{"compound": "sodium fluoride", "space_group": "I4/mmm", "method": "hybrid DFT (HSE06)", "calculated E_g [eV]": 7.37, "expt.": "NaF (NaCl structure, Fm-3m): band gap 11.6 eV"}
{"compound": "Fr2CuCr4O14·2H2O", "space_group": "P-1", "method": "r2SCAN+U", "size of the spin moment per copper atom with spin-orbit interaction included [μ_B]": 0.70, "total spin moment (SOC included) [μB per formula unit]": 1.00}
{"compound": "CrNp2Cl8", "space_group": "C2/m", "method": "r2SCAN+U+rVV10", "energy above the convex hull [meV per atom]": 58, "mass per unit volume [g cm⁻³]": 4.77, "ΔE_f with SOC [eV atom⁻¹]": -2.047}
{"compound": "Sr2YFe2AlO7", "space_group": "Ima2", "method": "r2SCAN+U and HSE06", "ion-clamped dielectric constant": 3.82, "refr. index": 1.95, "double refraction": 0.010, "R (below E_g)": 0.104, "α_e [Å³ per formula unit]": 20.1, "maximum polar-mode LO frequency ω_LO [cm⁻¹]": 875}
{"compound": "MnSO4·5H2O", "space_group": "P-1", "method": "r2SCAN+U+rVV10", "electron DOS effective mass [m0]": 0.31, "N_C (300 K) [cm^-3]": 4.4e+18, "energy separation to the next conduction band of the same spin [eV]": 1.41, "energy of the opposite-spin conduction band minimum above the CBM [eV]": 0.23, "hole effective mass [m0]": 10, "valence band DOS mass [m0]": 7.6}
{"compound": "AgMnNpS4", "space_group": "Imma", "method": "DFT (r2SCAN)", "atomic volume [Å^3/atom]": 22.0}
{"compound": "Nb2Ru3", "space_group": "I4/mmm", "method": "DFT (r2SCAN)", "atomic volume [Å^3/atom]": 15.6}
{"compound": "Ag2ZnGeTe4", "space_group": "I-4", "system": "(110)-oriented surface, outermost layer AgGeTe2, subsurface Te, from the bulk band edges", "method": "hybrid DFT (HSE06)", "VBM depth below vacuum [eV]": 4.95}